Simulation summary

[DFT-r2SCAN] Ti3AlC4 in Pm-3m: superconducting gap = 0.16 meV, gap spread = 27 %, London penetration depth = 50 nm, coherence length = 460 nm, Sommerfeld coefficient with phonon enhancement = 9.0 mJ/(K² mol of formula units), states of both spins at Fermi level = 0.34 per eV per atom
[DFT-r2SCAN] YNiSi in Pnma: superconducting gap = 0.11 meV, London penetration depth = 68 nm, coherence length = 480 nm, Sommerfeld coefficient with phonon enhancement = 5.8 mJ/(K² mol of formula units), states of both spins at Fermi level = 0.56 per eV per atom, plasma energy = 3.5 eV
[DFT-r2SCAN] Y2Ga3Si in Pmm2: superconducting gap = 0.14 meV, London penetration depth = 59 nm, coherence length = 650 nm, Sommerfeld coefficient with phonon enhancement = 6.5 mJ/(K² mol of formula units), states of both spins at Fermi level = 0.30 per eV per atom, plasma energy = 4.1 eV
[DFT-r2SCAN] FeB-type YNi in Pnma: superconducting gap = 0.019 meV, London penetration depth = 65 nm, coherence length = 3000 nm, Sommerfeld coefficient with phonon enhancement = 4.5 mJ/(K² mol of formula units), states of both spins at Fermi level = 0.69 per eV per atom, plasma energy = 3.6 eV
[PBEsol + SOC] Ir2NbAl in P4/mmm: superconducting gap = 0.12 meV, gap spread = 120 %, London penetration depth = 38 nm, coherence length = 830 nm, Sommerfeld coefficient with phonon enhancement = 6.2 mJ/(K² mol of formula units), states of both spins at Fermi level = 0.45 per eV per atom
[PBEsol + SOC] SrCuSn2 in Cmcm: superconducting gap = 0.092 meV, London penetration depth = 55 nm, coherence length = 1100 nm, Sommerfeld coefficient with phonon enhancement = 5.0 mJ/(K² mol of formula units), states of both spins at Fermi level = 0.35 per eV per atom, plasma energy = 4.4 eV
[DFT-r2SCAN] LiAg2Ge in Fm-3m: superconducting gap = 0.10 meV, London penetration depth = 36 nm, coherence length = 1500 nm, Sommerfeld coefficient with phonon enhancement = 3.4 mJ/(K² mol of formula units), states of both spins at Fermi level = 0.24 per eV per atom, plasma energy = 6.7 eV
[PBEsol + SOC] dyscrasite (Ag3Sb) in Pmm2: superconducting gap = 0.17 meV, gap spread = 64 %, London penetration depth = 40 nm, coherence length = 790 nm, Sommerfeld coefficient with phonon enhancement = 4.4 mJ/(K² mol of formula units), states of both spins at Fermi level = 0.28 per eV per atom
[DFT-r2SCAN] Cu2PSe4 in I-42m: superconducting gap = 0.19 meV, gap spread = 23 %, London penetration depth = 100 nm, coherence length = 150 nm, Sommerfeld coefficient with phonon enhancement = 28 mJ/(K² mol of formula units), states of both spins at Fermi level = 1.12 per eV per atom